Mn2ZrS4 (space group P4122) | r2SCAN | V_zz(Zr) 0.64 ×10²¹ V/m² | Zr-site field-gradient asymmetry parameter 0.95 | Zr quadrupolar coupling constant C_Q (absolute value) 2.73 MHz | frequency of the uppermost Zr NQR line 0.728 MHz
Sr2PbUS6 (space group R3) | r²SCAN+rVV10 | V_zz(Pb) 2.54 ×10²¹ V/m² | Pb-site field-gradient asymmetry parameter 0.00
triclinic C32H30Cu2N6O6 (space group P-1) | r²SCAN+rVV10 | V_zz(Cu) -1.95 ×10²¹ V/m² | Cu-site field-gradient asymmetry parameter 0.90 | Cu quadrupolar coupling constant C_Q (absolute value) 10.4 MHz | frequency of the uppermost Cu NQR line 5.83 MHz
SrBiSb (space group P21/m) | r²SCAN+rVV10 | V_zz(Sr) 1.99 ×10²¹ V/m² | Sr-site field-gradient asymmetry parameter 0.06 | Sr quadrupolar coupling constant C_Q (absolute value) 14.7 MHz | frequency of the uppermost Sr NQR line 2.45 MHz | V_zz(Bi) -81.8 ×10²¹ V/m² | Bi-site field-gradient asymmetry parameter 0.13
RhPd2Bi (space group P4/mmm) | r2SCAN | V_zz(Rh) -8.09 ×10²¹ V/m² | Rh-site field-gradient asymmetry parameter 0.00 | V_zz(Pd) -8.25 ×10²¹ V/m² | Pd-site field-gradient asymmetry parameter 0.15 | Pd quadrupolar coupling constant C_Q (absolute value) 132 MHz | frequency of the uppermost Pd NQR line 39.3 MHz
trigonal Ba3CeFe2O8 (space group P-3m1) | r²SCAN+U | V_zz(Fe) -9.06 ×10²¹ V/m² | Fe-site field-gradient asymmetry parameter 0.00
C16H14Cl2N2O2 (space group P-1) | r²SCAN+rVV10 | V_zz(O) 13.2 ×10²¹ V/m² | O-site field-gradient asymmetry parameter 0.44 | O quadrupolar coupling constant C_Q (absolute value) 8.20 MHz | frequency of the uppermost O NQR line 2.37 MHz | V_zz(N) -7.90 ×10²¹ V/m² | N-site field-gradient asymmetry parameter 0.67
tetragonal Nb2Pd (space group P4/nmm) | r2SCAN | V_zz(Pd) -7.79 ×10²¹ V/m² | Pd-site field-gradient asymmetry parameter 0.00 | Pd quadrupolar coupling constant C_Q (absolute value) 124 MHz | frequency of the uppermost Pd NQR line 37.3 MHz
ScZr2Ga (space group P4/mmm) | r2SCAN | V_zz(Sc) -0.68 ×10²¹ V/m² | Sc-site field-gradient asymmetry parameter 0.00 | Sc quadrupolar coupling constant C_Q (absolute value) 3.60 MHz | frequency of the uppermost Sc NQR line 0.771 MHz | V_zz(Zr) -2.26 ×10²¹ V/m² | Zr-site field-gradient asymmetry parameter 0.51
cubic Sr2Ca6Ni (space group Fm-3m) | r2SCAN | V_zz(Sr) 0.00 ×10²¹ V/m² | V_zz(Ca) -1.64 ×10²¹ V/m² | Ca-site field-gradient asymmetry parameter 0.00 | Ca quadrupolar coupling constant C_Q (absolute value) 1.62 MHz | frequency of the uppermost Ca NQR line 0.348 MHz | V_zz(Ni) 0.00 ×10²¹ V/m²
monoclinic BaSrAu (space group C2/m) | r²SCAN+rVV10 | V_zz(Ba) 1.00 ×10²¹ V/m² | Ba-site field-gradient asymmetry parameter 0.84 | Ba quadrupolar coupling constant C_Q (absolute value) 5.68 MHz | frequency of the uppermost Ba NQR line 3.16 MHz | V_zz(Sr) 0.60 ×10²¹ V/m² | Sr-site field-gradient asymmetry parameter 0.54
orthorhombic Sc3Fe (space group Immm) | r2SCAN | V_zz(Fe) 2.55 ×10²¹ V/m² | Fe-site field-gradient asymmetry parameter 0.95
orthorhombic Cs2AsH (space group Cmcm) | r²SCAN+rVV10 | V_zz(Cs) -1.14 ×10²¹ V/m² | Cs-site field-gradient asymmetry parameter 0.65 | Cs quadrupolar coupling constant C_Q (absolute value) 0.094 MHz | frequency of the uppermost Cs NQR line 0.019 MHz | V_zz(As) 28.2 ×10²¹ V/m² | As-site field-gradient asymmetry parameter 0.00
PdPt14Zn (space group Amm2) | r2SCAN | V_zz(Zn) 1.01 ×10²¹ V/m² | Zn-site field-gradient asymmetry parameter 0.39
tetragonal Hf4CoPt (space group I422) | r2SCAN | V_zz(Co) -3.26 ×10²¹ V/m² | Co-site field-gradient asymmetry parameter 0.11
monoclinic LiCdZn2F8 (space group C2/m) | r2SCAN | V_zz(Zn) -1.95 ×10²¹ V/m² | Zn-site field-gradient asymmetry parameter 0.17 | Zn quadrupolar coupling constant C_Q (absolute value) 5.76 MHz | frequency of the uppermost Zn NQR line 1.72 MHz
monoclinic Ag2TeO4 (space group C2/m) | r2SCAN | V_zz(Ag) -8.45 ×10²¹ V/m² | Ag-site field-gradient asymmetry parameter 0.87 | V_zz(Te) -27.9 ×10²¹ V/m² | Te-site field-gradient asymmetry parameter 0.37
BiVSbO6 (space group C2/c) | r²SCAN+U | V_zz(Bi) -12.6 ×10²¹ V/m² | Bi-site field-gradient asymmetry parameter 0.80 | Bi quadrupolar coupling constant C_Q (absolute value) 129 MHz | frequency of the uppermost Bi NQR line 20.3 MHz | V_zz(V) 7.21 ×10²¹ V/m² | V-site field-gradient asymmetry parameter 0.06
NiAs-type NiBi (space group P63/mmc) | r2SCAN | V_zz(Ni) -2.45 ×10²¹ V/m² | Ni-site field-gradient asymmetry parameter 0.00 | Ni quadrupolar coupling constant C_Q (absolute value) 9.58 MHz | frequency of the uppermost Ni NQR line 4.79 MHz | V_zz(Bi) 15.7 ×10²¹ V/m² | Bi-site field-gradient asymmetry parameter 0.00
tetragonal DyFe2Si2 (space group I4/mmm) | r2SCAN | V_zz(Fe) -0.98 ×10²¹ V/m² | Fe-site field-gradient asymmetry parameter 0.00 | V_zz(Si) 1.45 ×10²¹ V/m² | Si-site field-gradient asymmetry parameter 0.00
tetragonal Ba2RhPd3As4 (space group P-4m2) | r2SCAN | V_zz(Ba) -1.72 ×10²¹ V/m² | Ba-site field-gradient asymmetry parameter 0.32 | Ba quadrupolar coupling constant C_Q (absolute value) 9.81 MHz | frequency of the uppermost Ba NQR line 4.99 MHz | V_zz(Rh) 2.10 ×10²¹ V/m² | Rh-site field-gradient asymmetry parameter 0.00
YPd3Ga2 (space group P6/mmm) | r2SCAN | V_zz(Ga) -8.18 ×10²¹ V/m² | Ga-site field-gradient asymmetry parameter 0.00 | Ga quadrupolar coupling constant C_Q (absolute value) 33.8 MHz | frequency of the uppermost Ga NQR line 16.9 MHz
orthorhombic LuThPt2 (space group Amm2) | r2SCAN | V_zz(Lu) -2.79 ×10²¹ V/m² | Lu-site field-gradient asymmetry parameter 0.85 | Lu quadrupolar coupling constant C_Q (absolute value) 235 MHz | frequency of the uppermost Lu NQR line 46.6 MHz | V_zz(Th) -5.16 ×10²¹ V/m²
NbRuAu (space group Cmcm) | r2SCAN | V_zz(Nb) 4.19 ×10²¹ V/m² | Nb-site field-gradient asymmetry parameter 0.05 | Nb quadrupolar coupling constant C_Q (absolute value) 32.4 MHz | frequency of the uppermost Nb NQR line 5.40 MHz | V_zz(Ru) 4.62 ×10²¹ V/m² | Ru-site field-gradient asymmetry parameter 0.55